First-principles data

Formula; Symmetry; Theory; Remark; Total spin moment per formula unit [μB]
CoZnCr4O8; F-43m; GGA-PBEsol; other calculations of this phase find no net moment; 15.00
Au5CdSi; Cm; r²SCAN; -; 0.00